Computed values

| Formula | Space group | Case | Theory | Remark | Result |
|---|---|---|---|---|---|
| RuMo2NbN4 | P3m1, No. 156 | Ru_{Mo}^× (site 2 of 2), 32 atoms/cell | DFT-PBEsol | - | density of states N(E) averaged over approximately EF ± 0.4 eV 0.540 states/eV per atom |
| Ba4Pu3MoO12 | Im-3m | - | r2SCAN shifted to the HSE06 gap | - | zero-frequency electronic refractive index 2.38; clamped-ion dielectric permittivity ε(∞) 5.64; optical constant n at 589 nm 1.91; photon energy hν at the 1 per micron onset of direct absorption 1.67 eV; computed optical absorption onset relative to Eg 0.22 eV; photon energy hν at the 10 per micron onset of direct absorption 1.90 eV |
| calcite-type zinc(II) carbonate | - | V_{O} | hybrid DFT (HSE06) | - | trap level Et − Ev (2+/1+) 2.39 eV; trap depth Ec − Et (2+/1+) 3.44 eV; trap level Et − Ev (1+/0) 2.46 eV; trap depth Ec − Et (1+/0) 3.36 eV; trap level Et − Ev (0/1-) 4.99 eV; trap depth Ec − Et (0/1-) 0.84 eV |
| NiCu3Fr2F10 | P-1, No. 2 | - | r2SCAN+U | - | E above hull 0.0 meV/atom; theoretical density 5.79 g/cm^3; DFT+SOC formation energy -2.240 eV per atom |
| Zr5Sb3O | P63/mcm, No. 193 | - | DFT-PBEsol | - | compression modulus 137 GPa |
| MgCr3S6O24 | R3, No. 146 | - | r2SCAN+U | - | hole effective mass in the ab plane 11 mₑ; hole effective mass along the c axis 17 mₑ |
| barium aluminum niobate | Fm-3m, No. 225 | - | DFT (r2SCAN) | - | C11 269 GPa; C12 128 GPa; C44 137 GPa |
| ZnCa2PN | P21/m, No. 11 | negative charge carriers (e⁻) | r2SCAN with spin–orbit coupling | The undoped crystal's own electrons and holes change the coefficient by 10 μV/K or more up to 10¹⁸ per cm³ at 900 K, and the second set's often at heavier doping and lower temperature too. Those values hang on the gap, and on giving electrons and holes the same relaxation time. r2SCAN usually makes a gap too narrow. HSE06 gives these bands a gap of 1.69 eV | largest ratio of power factor to scattering time at 300 K 19 ×10¹⁰ W/(m K² s); largest ratio of power factor to scattering time at 600 K 40 ×10¹⁰ W/(m K² s); largest ratio of power factor to scattering time at 900 K 54 ×10¹⁰ W/(m K² s) |
| Sr2ZnSi2O7 | P-421m | O vacancy, site 4e at 0.36 0.86 0.74 | r2SCAN with HSE06 band edges | further charges may be stable | trap level Et − Ev (2+/1+) 2.74 eV; trap depth Ec − Et (2+/1+) 3.07 eV; trap level Et − Ev (1+/0) 2.77 eV; trap depth Ec − Et (1+/0) 3.04 eV |
| Sn2SrF6 | C2/c, No. 15 | - | DFT (r2SCAN) | - | electron occupation of the 5s subshell per tin atom 1.6; occupied Sn 5s band centre relative to the VBM -3.34 eV; electron occupation of the 5p subshell per tin atom 0.9; occupied Sn 5p band centre relative to the VBM -3.34 eV; electron occupation of the 2p subshell per fluorine atom 5.7; occupied F 2p band centre relative to the VBM -4.03 eV |
| Sn4Pd3NiSr2 | P-4m2, No. 115 | - | DFT (r2SCAN) | - | spectral extent of optical hyperbolicity 0.00 eV; average interband dielectric loss factor ε″ over the 800–2500 nm band 36 |
| Sb2STe2 | P2/m | sheet, 3 layers | HSE06+D3 | - | computed VBM–CBM gap 0.57 eV |
| CeRbBr5 | C2/c, No. 15 | - | r2SCAN with spin–orbit coupling | - | magnitude of the valence-band spin splitting 0.00 meV; spin-splitting parameter α of the valence band 0.00 eV Å; energy separation of the spin-split conduction bands 0.00 meV; SOC-induced spin-splitting parameter α (conduction band) 0.00 eV Å |
| InHgAsSe | R3m, No. 160 | O_{As} | hybrid DFT (HSE06) | - | trap level Et − Ev (1+/0) 0.20 eV; trap depth Ec − Et (1+/0) 0.00 eV |
| MgCe2Rb3S6 | C2/m, No. 12 | - | r2SCAN+rVV10 | - | average QTAIM atomic volume of Rb 27.5 Å3; average QTAIM atomic volume of Ce 19.3 Å3; average QTAIM atomic volume of Mg 6.4 Å3; average QTAIM atomic volume of S 33.4 Å3 |
| CaSi2B2O8 | P-1, No. 2 | - | DFT (r2SCAN) | - | depth of the in-gap state of the self-trapped hole 2.70 eV; EST (hole) 0.90 eV |